When Ni2CuGa2 (P4/mbm) is calculated with DFT (r2SCAN), the interband ε2 (3 eV) is 11 and the interband ε2 (5 eV) is 11.
We ran DFT (r2SCAN) on tetragonal V₂Rh₃In (P4/mmm, tetragonal) and found that its interband ε2 (3 eV) is 22 and its interband ε2 (5 eV) is 9.1.
We ran DFT (r2SCAN) on orthorhombic NiPt₂ (Cmcm, orthorhombic) and found that its interband ε2 (0.5 eV) is 148, its interband ε2 (0.75 eV) is 92, its interband ε2 (1 eV) is 67, its interband ε2 (1.25 eV) is 52, its interband ε2 (1.5 eV) is 41 and its interband ε2 (2 eV) is 25.
We ran DFT (r2SCAN) on hexagonal Zr₅GaSn₃ (P6₃/mcm, hexagonal) and found that its interband ε2 (3 eV) is 14 and its interband ε2 (5 eV) is 11.
We ran DFT (r2SCAN) on CaZrPt2 (P4/mmm) and found that its interband ε2 (3 eV) is 6.8 and its interband ε2 (5 eV) is 13.
When orthorhombic BaCd₂ (Imma, orthorhombic) is calculated with DFT (r2SCAN), the interband ε2 (0.5 eV) is 81, the interband ε2 (0.75 eV) is 50, the interband ε2 (1 eV) is 24, the interband ε2 (1.25 eV) is 19, the interband ε2 (1.5 eV) is 21 and the interband ε2 (2 eV) is 17.
We ran DFT (r2SCAN) on Sc4Pd2In5 (P2/m) and found that its interband ε2 (3 eV) is 12 and its interband ε2 (5 eV) is 8.1.
We ran DFT (r2SCAN) on tetragonal YMgPd₅As₂ (P4/mmm, tetragonal) and found that its interband ε2 (0.5 eV) is 36, its interband ε2 (0.75 eV) is 31, its interband ε2 (1 eV) is 44, its interband ε2 (1.25 eV) is 45, its interband ε2 (1.5 eV) is 36 and its interband ε2 (2 eV) is 17.
We ran DFT (r2SCAN) on rhombohedral LaRhPt₂ (R3̄m, rhombohedral) and found that its interband ε2 (0.5 eV) is 96, its interband ε2 (0.75 eV) is 45, its interband ε2 (1 eV) is 38, its interband ε2 (1.25 eV) is 43, its interband ε2 (1.5 eV) is 42 and its interband ε2 (2 eV) is 26.
When tetragonal Sc₄GeCAs (I4mm, tetragonal) is calculated with DFT (r2SCAN), the interband ε2 (0.5 eV) is 17, the interband ε2 (0.75 eV) is 16, the interband ε2 (1 eV) is 18, the interband ε2 (1.25 eV) is 13, the interband ε2 (1.5 eV) is 12 and the interband ε2 (2 eV) is 14.
We ran DFT (r2SCAN) on rhombohedral Y₈P₃NTe₄ (R3̄m, rhombohedral) and found that its interband ε2 (3 eV) is 6.3 and its interband ε2 (5 eV) is 9.9.
When rhombohedral RaAgF₆ (R3̄m, rhombohedral) is calculated with DFT (r2SCAN), the interband ε2 (3 eV) is 4.0 and the interband ε2 (5 eV) is 0.22.
When monoclinic Ca₂RhZn (P2₁/m, monoclinic) is calculated with DFT (r2SCAN), the interband ε2 (3 eV) is 8.7 and the interband ε2 (5 eV) is 2.6.
When orthorhombic Mg₆IrAg₅ (Immm, orthorhombic) is calculated with DFT (r2SCAN), the interband ε2 (0.5 eV) is 147, the interband ε2 (0.75 eV) is 65, the interband ε2 (1 eV) is 32, the interband ε2 (1.25 eV) is 20, the interband ε2 (1.5 eV) is 14 and the interband ε2 (2 eV) is 12.
We ran DFT (r2SCAN) on La2Ni3Zn2 (C2/m) and found that its interband ε2 (3 eV) is 14 and its interband ε2 (5 eV) is 6.1.
We ran DFT (r2SCAN) on hexagonal LaPt₃Ga₂ (P6/mmm, hexagonal) and found that its interband ε2 (3 eV) is 6.7 and its interband ε2 (5 eV) is 12.
When tetragonal TiV₂Cu (P4mm, tetragonal) is calculated with DFT (r2SCAN), the interband ε2 (0.5 eV) is 73, the interband ε2 (0.75 eV) is 57, the interband ε2 (1 eV) is 43, the interband ε2 (1.25 eV) is 33, the interband ε2 (1.5 eV) is 31 and the interband ε2 (2 eV) is 26.
We ran DFT (r2SCAN) on tetragonal Sr₂NiGa₇ (P4̄m2, tetragonal) and found that its interband ε2 (3 eV) is 15 and its interband ε2 (5 eV) is 6.7.
We ran DFT (r2SCAN) on orthorhombic MgNiAl (Imma, orthorhombic) and found that its interband ε2 (0.5 eV) is 71, its interband ε2 (0.75 eV) is 53, its interband ε2 (1 eV) is 29, its interband ε2 (1.25 eV) is 19, its interband ε2 (1.5 eV) is 18 and its interband ε2 (2 eV) is 18.
When cubic RuRhGaGe (F4̄3m, cubic) is calculated with DFT (r2SCAN), the interband ε2 (3 eV) is 9.6 and the interband ε2 (5 eV) is 5.7.
We ran DFT (r2SCAN) on orthorhombic Ag₅Sb (Amm2, orthorhombic) and found that its interband ε2 (0.5 eV) is 80, its interband ε2 (0.75 eV) is 70, its interband ε2 (1 eV) is 40, its interband ε2 (1.25 eV) is 26, its interband ε2 (1.5 eV) is 22 and its interband ε2 (2 eV) is 15.
We ran DFT (r2SCAN) on tetragonal Ca₅Au₃ (I4/mcm, tetragonal) and found that its interband ε2 (3 eV) is 1.8 and its interband ε2 (5 eV) is 4.7.
When CaZr2Pd3 (P4/mmm) is calculated with DFT (r2SCAN), the interband ε2 (3 eV) is 7.7 and the interband ε2 (5 eV) is 10.
When tetragonal Zr₂CrPd (P4/mmm, tetragonal) is calculated with DFT (r2SCAN), the interband ε2 (3 eV) is 15 and the interband ε2 (5 eV) is 10.
When monoclinic La₃Mg₃Ru₂ (C2/m, monoclinic) is calculated with DFT (r2SCAN), the interband ε2 (3 eV) is 12 and the interband ε2 (5 eV) is 5.9.
We ran DFT (r2SCAN) on SrPt2InGe (P21/m) and found that its interband ε2 (0.5 eV) is 58, its interband ε2 (0.75 eV) is 38, its interband ε2 (1 eV) is 32, its interband ε2 (1.25 eV) is 25, its interband ε2 (1.5 eV) is 21 and its interband ε2 (2 eV) is 14.
We ran DFT (r2SCAN) on rhombohedral Pr₃Pt₄ (R3̄, rhombohedral) and found that its interband ε2 (3 eV) is 16 and its interband ε2 (5 eV) is 8.1.
When Ba4GeSeBr2 (P2/m) is calculated with r2SCAN+rVV10, the interband ε2 (0.5 eV) is 3.7, the interband ε2 (0.75 eV) is 4.1, the interband ε2 (1 eV) is 4.9, the interband ε2 (1.25 eV) is 4.7, the interband ε2 (1.5 eV) is 4.0 and the interband ε2 (2 eV) is 3.3.
When rhombohedral Ca₂Pt₃Sb (R3̄m, rhombohedral) is calculated with DFT (r2SCAN), the interband ε2 (3 eV) is 6.9 and the interband ε2 (5 eV) is 5.0.
We ran DFT (r2SCAN) on monoclinic Ca₈Pd₂Sn (C2/m, monoclinic) and found that its interband ε2 (3 eV) is 5.6 and its interband ε2 (5 eV) is 4.1.
We ran DFT (r2SCAN) on SrRh3 (R-3m) and found that its interband ε2 (3 eV) is 11 and its interband ε2 (5 eV) is 5.6.
We ran DFT (r2SCAN) on Sr2Au3Zn4In (P-4m2) and found that its interband ε2 (3 eV) is 5.7 and its interband ε2 (5 eV) is 5.6.